Simulation summary

Crystal & Symmetry & Functional & Result \\
\hline
orthorhombic TiSnO$_{4}$ & Cmmm & r2SCAN meta-GGA & hole mass (along a) 1.5 m_e; hole mass (along b) 1.6 m_e; hole mass (along c) 2.1 m_e \\
monoclinic Tl$_{2}$SrP$_{2}$O$_{6}$ & C2/m & r2SCAN meta-GGA & hole mass (at 6° from the normal to the ab plane) 0.69 m_e; hole mass (along b) 2.1 m_e; hole mass (at 6° from a) 3.9 m_e \\
orthorhombic NaInGeS$_{4}$ & Cmcm & r2SCAN+rVV10 & hole mass (along c) 1.1 m_e; hole mass (along a) 1.2 m_e; hole mass (along b) 12 m_e \\
Cs3KNp2Te6 & C2/m & r2SCAN+rVV10 & hole mass (along b) 2.4 m_e; hole mass (at 19° from [101]) 2.7 m_e; hole mass (at 12° from [10−1]) 7.3 m_e \\
Sr3ZnTc2O9 & P-3m1 & r2SCAN meta-GGA & hole mass (in the ab plane) 1.9 m_e; hole mass (along c) 10 m_e \\
orthorhombic CdCr$_{2}$SeS$_{3}$ & Imm2 & r2SCAN meta-GGA & hole mass (along a) 2.7 m_e; hole mass (along b) 3.1 m_e; hole mass (along c) 4.5 m_e \\
rhombohedral lithium indium selenide (LiInSe$_{2}$) & R-3m & r2SCAN meta-GGA & hole mass (in the ab plane) 0.54 m_e; hole mass (along c) 1.4 m_e \\
hexagonal KCoI$_{3}$ & P6$_{3}$/mmc & r2SCAN+U+rVV10 & hole mass (in the ab plane) 0.93 m_e; hole mass (along c) 1.6 m_e \\
orthorhombic FeZr$_{2}$F$_{11}$ & Ibam & r2SCAN+U & hole mass (along b) 6.2 m_e; hole mass (along a) 13 m_e; hole mass (along c) 36 m_e \\
rhombohedral NiGeF$_{6}$ & R-3 & r2SCAN+U & hole mass (in the ab plane) 26 m_e \\
rhombohedral RbIF$_{6}$ & R-3 & r2SCAN meta-GGA & hole mass (in the ab plane) 16 m_e; hole mass (along c) 7.3 m_e \\
tetragonal Ca$_{4}$AsSe$_{2}$Cl & I4/mmm & r2SCAN+rVV10 & hole mass (in the ab plane) 0.89 m_e; hole mass (along c) 0.62 m_e \\
orthorhombic FrCeCl$_{5}$ & Immm & r2SCAN+U & hole mass (along b) 2.8 m_e; hole mass (along a) 5.8 m_e \\
monoclinic C$_{9}$H$_{11}$Cl$_{2}$NO$_{2}$ & C2/m & r2SCAN+rVV10 & hole mass (at 2° from [101]) 10 m_e; hole mass (at 21° from c) 28 m_e; hole mass (along b) 42 m_e \\
monoclinic Rb$_{5}$PuO$_{6}$ & C2/m & r2SCAN meta-GGA & hole mass (at 3° from [101]) 3.9 m_e; hole mass (along b) 5.0 m_e; hole mass (at 5° from [10−1]) 7.4 m_e \\
monoclinic Na$_{3}$SiO$_{3}$(OH)·H$_{2}$O & P2$_{1}$/c & r2SCAN meta-GGA & hole mass (at 5° from the normal to the ab plane) 21 m_e; hole mass (along b) 22 m_e \\
monoclinic C$_{3}$H$_{5}$ClCu$_{2}$N$_{4}$S & C2/c & r2SCAN+rVV10 & hole mass (at 15° from the normal to the ab plane) 14 m_e; hole mass (at 15° from a) 44 m_e \\
tetragonal sodium niobate & P4/mbm & r2SCAN meta-GGA & hole mass (in the ab plane) 2.7 m_e; hole mass (along c) 1.1 m_e \\
monoclinic KSbOSe & Cc & r2SCAN+rVV10 & hole mass (along c) 0.49 m_e; hole mass (along b) 2.1 m_e; hole mass (normal to the bc plane) 3.8 m_e \\
Cd2P2Se6 & C2/m & r2SCAN+rVV10 & hole mass (along b) 0.51 m_e; hole mass (at 9° from the normal to the bc plane) 0.59 m_e; hole mass (at 9° from c) 3.3 m_e \\
MgNiCo5O12 & P1 & r2SCAN+U+rVV10 & hole mass (at 9° from the normal to the bc plane) 3.8 m_e; hole mass (at 10° from b) 20 m_e \\
monoclinic MgGa$_{2}$TeO$_{6}$ & C2/c & r2SCAN meta-GGA & hole mass (at 24° from [101]) 2.8 m_e; hole mass (along b) 5.1 m_e; hole mass (at 11° from [10−1]) 6.7 m_e \\
rhombohedral Cs$_{2}$Ag$_{2}$MgBr$_{6}$ & R-3m & r2SCAN+rVV10 & hole mass (in the ab plane) 1.5 m_e; hole mass (along c) 46 m_e \\
tetragonal Np$_{2}$O$_{2}$IBr & P4mm & r2SCAN+rVV10 & hole mass (in the ab plane) 3.7 m_e \\